formula; symmetry; method; unit cell volume (Z = 1) [Å³]; volume per atom [Å³]
AuCu; Pm-3m; sX-LDA; 29.26; 14.63